According to DFT-r2SCAN, orthorhombic CsZnCl3 (Immm, #71) has an enthalpy of formation of -1.78 eV/atom. At the DFT-r2SCAN level, Ruddlesden-Popper Sr2HfO4 (I4/mmm) shows a density ρ of 6.51 g/cc, an energy relative to competing phases of 25 meV/atom and a cohesive energy (E_coh) of 6.48 eV/atom.